Simulation summary

Compound	Symmetry	Theory	Remark	Result
O3 Pb1 Sn1	P4mm, no. 99	rev-vdW-DF2	-	unit cell volume 69.93 Å³; number of formula units Z 1
Al1 Mg4 Pd1	I422, no. 97	HSE06 hybrid DFT	-	unit cell volume 236.7 Å³; number of formula units Z 2
Mg3Nb2O8	Cmce	HSE06 hybrid DFT	-	volume of the unit cell (52 atoms) 624.0 Å³
Ga2 Ir1 Pd1	Fm-3m, no. 225	r2SCAN meta-GGA	-	unit cell volume 227.7 Å³; number of formula units Z 4
LaNi2H6	P6/mmm	r2SCAN meta-GGA	-	unit cell volume (Z = 1) 75.24 Å³
Cl2 Mg2 Te1	C2/m, no. 12	r²SCAN+D3(BJ)	-	unit-cell volume 238.2 Å³; number of atoms in the cell 10
Ag1 Hf2 Zn6	P6/mmm, no. 191	r2SCAN meta-GGA	-	unit cell volume 145.6 Å³; number of formula units Z 1
S4 Ta3	P6₃/m, no. 176	PET-OMat-S (machine-learned potential)	-	conventional cell volume 271.3 Å³; number of formula units Z 2
Ba2 O9 Sr1 Ti3	P3m1, no. 156	rigid-ion Morse (force field)	doubtful	volume of the unit cell 188.7 Å³; number of formula units Z 1; volume per atom 12.58 Å³
Cu2V2O7	Cmcm	r²SCAN+U+rVV10	-	cell volume (Z = 4) 566.7 Å³; volume per atom 12.88 Å³
Ge1 O4 Ti1	P-42₁m, no. 113	DFT (PBE)	-	volume of the unit cell (Z = 2) 122.8 Å³; volume per atom 10.23 Å³
Mg3 Zr2	R-3m, no. 166	r2SCAN meta-GGA	-	cell volume (hexagonal axes, 15 atoms) 349.8 Å³
Ag1 Co1 Si2	Pmn2₁, no. 31	PET-OMat-S (machine-learned potential)	-	unit cell volume (Z = 2) 121.5 Å³; volume per atom 15.19 Å³
InGaTeS2	Cmc21	r²SCAN+D3(BJ)	-	cell volume (Z = 4) 509.0 Å³; volume per atom 25.45 Å³
Cs1 I4 Mg1 Rb1	Cmcm, no. 63	PET-MAD-S 1.6 (machine-learned potential)	-	unit cell volume 1270 Å³; number of formula units Z 4
Hf1 S4 Zr1	P2₁/m, no. 11	MACE-MPA-0 (machine-learned potential)	-	unit cell volume 246.8 Å³; number of formula units Z 2
Mo1 Ta3 W2	P3m1, no. 156	PET-MAD-S 1.6 (machine-learned potential)	-	unit cell volume (6 atoms) 100.9 Å³
C1 Ge3	P-3m1, no. 164	r²SCAN+rVV10	-	cell volume V 140.0 Å³; number of atoms in the cell 8
A15 Nb3Ge	Pm-3n	r2SCAN meta-GGA	-	volume of the conventional unit cell 136.3 Å³; number of atoms in the cell 8
C1 Mg1 Se1 Zr1	P3m1, no. 156	PET-OMAD-S+D3(BJ) (machine-learned potential)	-	volume of the conventional unit cell (4 atoms) 82.63 Å³
HfAl2F8	C2/m	r2SCAN meta-GGA	-	volume of the conventional unit cell (Z = 2) 289.9 Å³
Au1 K1 Na2 O1	P4/mmm, no. 123	DFT (PBE)	-	unit cell volume 114.9 Å³; number of formula units Z 1; volume per atom 22.97 Å³
As7 F48 Mo1 N8 O16	P-1, no. 2	r²SCAN+rVV10	-	unit-cell volume (Z = 1) 968.0 Å³
VZn2Al	P4/mmm	PET-OMAD-S (machine-learned potential)	-	unit cell volume (4 atoms) 54.32 Å³
Eu1 In2	Cmmm, no. 65	DFT (PBE)	-	unit cell volume 336.8 Å³; number of formula units Z 4
SbGa3N3As	P3m1	DFT (PBEsol)	-	unit cell volume (8 atoms) 126.7 Å³
S1 Se3 Te1 Zn5	Imm2, no. 44	SevenNet-l3i5 (machine-learned potential)	-	cell volume 481.2 Å³; number of formula units Z 2
Zr2MoWO10	Cm	MACE-MPA-0 (machine-learned potential)	-	conventional cell volume 405.6 Å³; number of formula units Z 2
Sb2 Sn3	R-3m, no. 166	rev-vdW-DF2	-	conventional cell volume (hexagonal axes, 15 atoms) 447.9 Å³; volume per atom 29.86 Å³
Y17FeZr6O36	P1	r2SCAN meta-GGA	-	cell volume 859.2 Å³; number of formula units Z 1
RaCaNi	P21/m	r²SCAN+rVV10	-	cell volume 215.8 Å³; number of atoms in the cell 6
C1 In1 W2	P6₃/mmc, no. 194	r2SCAN meta-GGA	-	volume of the unit cell 117.4 Å³; number of atoms in the cell 8